DFT results

We ran DFT-r2SCAN on potassium tetrafluoroargentate(II) in No. 64 and found that its cell volume V (28 atoms) is 501.8 Å³.

We ran DFT-r2SCAN on Y₂Ni₂Sn in No. 71 and found that its unit cell volume is 198.4 Å³ and its number of atoms in the cell is 10.

We ran DFT-r2SCAN on indium(III) bromide in No. 147 and found that its cell volume V is 1763 Å³ and its number of formula units Z is 14.

We ran vdW-DF-cx on inyoite (CaB₃O₃(OH)₅·4H₂O) (remark: it relaxed far from the starting structure) and found that its volume of the conventional unit cell (116 atoms) is 948.9 Å³ and its volume per atom is 8.180 Å³.

We ran DFT-PBEsol on Ni₂CuSn₄ in No. 166 and found that its unit cell volume (hexagonal axes, Z = 3) is 385.8 Å³.

When CsUP3O11 in P21/c is calculated with DFT-r2SCAN, the unit cell volume is 1006 Å³ and the number of atoms in the cell is 64.

When spinel Tm₂CdS₄ is calculated with SCAN, the volume of the unit cell (56 atoms) is 1358 Å³.

When Ba₃FeN₃ in No. 176 is calculated with DFT-r2SCAN, the cell volume V (14 atoms) is 314.9 Å³.

When NaGdCr₄S₈ in No. 31 is calculated with DFT-r2SCAN, the unit-cell volume is 501.2 Å³ and the number of formula units Z is 2.

We ran revPBE on ordered Na₂InSb₀.₅As₀.₅ in No. 123 and found that its conventional cell volume (8 atoms) is 215.8 Å³.

When Li₂FeCrO₄ in No. 166 is calculated with r2SCAN+U, the cell volume V (hexagonal axes, Z = 3) is 214.6 Å³.

We ran DFT-r2SCAN on CsKNb2O6 in R3m and found that its conventional cell volume (hexagonal axes) is 423.9 Å³ and its number of atoms in the cell is 30.

When SrPdF₅ in No. 71 is calculated with DFT-r2SCAN, the unit cell volume is 238.0 Å³, the number of atoms in the cell is 14 and the volume per atom is 17.00 Å³.

When Y2Hf2Co3 in R-3m is calculated with DFT-PBEsol, the volume of the unit cell (hexagonal axes) is 398.5 Å³, the number of atoms in the cell is 21 and the volume per atom is 18.98 Å³.

When Tl2Pb2Te3 in Fdd2 is calculated with r2SCAN+rVV10, the volume of the conventional unit cell is 1883 Å³ and the number of formula units Z is 8.

When Pd₁₂AlCd₃ in No. 229 is calculated with mBEEF, the unit cell volume is 493.6 Å³ and the number of atoms in the cell is 32.